Calculated properties

Q: What does PBE0 give for In2SiO5 [Pnnm]?
A: The total magnetic moment per atom is 0.0 μB per atom.